Compound	Symmetry	System	Method	Remark	Electron effective mass m* [m_0]	lab value
MgCd₃SeSTe₂	Pm	-	r2SCAN+D4	-	0.14	-
RbLiWO₄	P31c	-	GGA-PBEsol	-	0.62	-
CdGa2SiAs4	I-42m	-	TASK	-	0.09	-
MgZn4InAlO8	R3m	-	r2SCAN, without spin-orbit coupling, over all directions	-	0.32	-
C₆H₆CaCl₂N₂O	Pc	-	r2SCAN+rVV10	-	3.00	-
scheelite gadolinium arsenate	-	-	HSE06	-	0.45	-
hexagonal close-packed argon	-	-	HSE06+D3	-	0.60	Ar (solid, Fm-3m): electron mass 0.45 m_e (from Wannier series of CH3I impurity, impurity exciton spectra)
HfZrBr8	P2	-	TASK	doubtful	4.72	-
Ba3GeO5	P-43m	-	MS2	-	0.42	-
MgSeO₄ (magnesium selenate)	Pmn2₁	-	HLE17	-	0.69	-
Li2SnGeCl6	R3	-	r2SCAN+rVV10	-	1.20	-
Cd2PaVO6	R3	-	r²SCAN	-	0.94	-
CsPbCrF₆	Imma	-	r2SCAN+U	-	2.30	-
FeNbO₄ (iron(III) niobate)	I4̄m2	-	r2SCAN+U	-	0.58	-
NaMg2AlS4	I-42m	-	r²SCAN	-	0.29	-
Cs₃Hg₂Br₅Cl₂	I4/mmm	-	r2SCAN+rVV10	-	0.37	-
CdZnHfSe4	I-4	-	r²SCAN	-	0.54	-
C₂₂H₂₄S₂	P1̄	P = 2 GPa	HSE06+D3	-	4.25	-
GaVO4	Pnc2	-	HSE06	doubtful	2.77	-
Sr₂PbO₄ (strontium orthoplumbate)	P2₁/m	-	GGA-PBEsol	-	0.48	-
Ba₂EuRuO₆	C2/m	-	r²SCAN	-	4.90	-
Mg₂Pb₄I₁₁Br	Pm	-	r2SCAN+rVV10	-	0.32	-
Sc₂SeSF₂	Pmm2	3/3 SL	r²SCAN	-	0.51	-
ordered Rb₀.₈Cs₀.₂I	Immm	-	GGA-PBEsol	-	0.33	-